| Formula | Space group | Case | Theory | Result | expt. |
|---|---|---|---|---|---|
| zircon-type lutetium(III) phosphate | I4_1/amd, tetragonal | external pressure of 8 GPa | DD-RSH-CAM+SOC | theoretical minimum vertical band gap 10.57 eV | LuPO4 (I41/amd) at ambient pressure: band gap = 8.27 eV (approximate) |
| orthorhombic Ga4BiAs3 | Amm2, orthorhombic | mobile electrons | HSE06 with spin–orbit coupling | absolute Seebeck coefficient S(T = 900 K) at doping level N = 1e+18 cm⁻³ -18 uV/K; absolute Seebeck coefficient S(T = 900 K) at doping level N = 1e+19 cm⁻³ -69 uV/K; absolute Seebeck coefficient S(T = 900 K) at doping level N = 1e+20 cm⁻³ -120 uV/K | - |
| monoclinic Rb2Cu2PuTe4 | C2/m, monoclinic | - | r2SCAN+rVV10 | volume per atom 31.1 Å³/atom | - |
| Sr8Rh3Ag2 | Cmmm | - | r²SCAN | ⟨q_Bader⟩(Sr) 1.18 e; ⟨q_Bader⟩(Rh) -2.03 e; ⟨q_Bader⟩(Ag) -1.69 e | - |